ordered Na0.5Li0.5TaS2 (space group #164)
functional: PET-OMAD-S (machine-learned potential)
shear modulus (Hill average): 51.83 GPa
Young's modulus (Hill average): 128.2 GPa
elastic constant C11: 178.2 GPa
elastic constant C12: 63.43 GPa
elastic constant C13: 35.02 GPa
elastic constant C33: 126.6 GPa

ordered MgMnS1.5Te0.5 (space group #160)
functional: PET-OMat-S (machine-learned potential)
shear modulus (Hill average): 16.95 GPa
Young's modulus (Hill average): 45.67 GPa
elastic constant C11: 77.99 GPa
elastic constant C12: 37.52 GPa
elastic constant C13: 34.01 GPa
elastic constant C33: 82.07 GPa

Ta3TiC2 (space group #164)
functional: MACE-MPA-0 (machine-learned potential)
shear modulus (Hill average): 102.9 GPa
Young's modulus (Hill average): 270.1 GPa
elastic constant C11: 429.4 GPa
elastic constant C12: 145.8 GPa
elastic constant C13: 145.5 GPa
elastic constant C33: 425.3 GPa

ordered Zn2Se0.5S0.5Po (space group #82)
functional: PET-MAD-S 1.6+D3(BJ) (machine-learned potential)
shear modulus (Hill average): 23.42 GPa
Young's modulus (Hill average): 61.60 GPa
elastic constant C11: 75.60 GPa
elastic constant C12: 44.23 GPa
elastic constant C13: 46.28 GPa
elastic constant C33: 74.22 GPa

BaPtCu4 (space group #187)
functional: PET-OMAD-S (machine-learned potential)
shear modulus (Hill average): 34.77 GPa
Young's modulus (Hill average): 93.08 GPa
elastic constant C11: 123.8 GPa
elastic constant C12: 72.25 GPa
elastic constant C13: 78.04 GPa
elastic constant C33: 173.2 GPa

CaCu4Tl (space group #216)
functional: MACE-MPA-0 (machine-learned potential)
shear modulus (Hill average): 31.58 GPa
Young's modulus (Hill average): 82.53 GPa
elastic constant C11: 104.7 GPa
elastic constant C12: 54.36 GPa
elastic constant C44: 36.77 GPa
Poisson's ratio (Hill average): 0.307

Al3ScO6 (space group R-3)
functional: PBEsol
shear modulus (Hill average): 83.24 GPa
Young's modulus (Hill average): 220.2 GPa
elastic constant C11: 315.1 GPa
elastic constant C12: 153.8 GPa
elastic constant C13: 158.5 GPa

MgZn2SSeTe (space group #1)
functional: PBEsol
shear modulus (Hill average): 22.15 GPa
Young's modulus (Hill average): 58.70 GPa
highest zone-centre vibration of the computed cell: 342.9 cm⁻¹
energy of mixing from Zn3SSeTe and Mg3SSeTe in the Cm structure: 19.46 meV/atom
Poisson's ratio (Hill average): 0.325
longitudinal speed of sound in a polycrystal: 4.359 km/s

GaAl2As2Sb (space group #8)
functional: PET-OMat-S (machine-learned potential)
shear modulus (Hill average): 35.27 GPa
Young's modulus (Hill average): 87.89 GPa
Poisson's ratio (Hill average): 0.246
Vickers hardness (empirical estimate): 5.326 GPa
longitudinal speed of sound in a polycrystal: 4.958 km/s
transverse speed of sound in a polycrystal: 2.878 km/s

Nb3MoRu2 (space group #123)
functional: HSE06
shear modulus (Hill average): 111.2 GPa
Young's modulus (Hill average): 290.7 GPa
elastic constant C11: 455.5 GPa
elastic constant C12: 159.0 GPa
elastic constant C13: 146.5 GPa
elastic constant C33: 445.9 GPa

LiScRhP (space group #216)
functional: PET-MAD-S 1.6 (machine-learned potential)
shear modulus (Hill average): 40.42 GPa
Young's modulus (Hill average): 109.7 GPa
elastic constant C11: 147.2 GPa
elastic constant C12: 118.1 GPa
elastic constant C44: 77.79 GPa
Poisson's ratio (Hill average): 0.357

Zr2MgIn (space group #65)
functional: PET-OMAD-S (machine-learned potential)
shear modulus (Hill average): 35.23 GPa
Young's modulus (Hill average): 92.69 GPa
Poisson's ratio (Hill average): 0.316
longitudinal speed of sound in a polycrystal: 4.545 km/s
transverse speed of sound in a polycrystal: 2.360 km/s
elastic Debye temperature: 284.5 K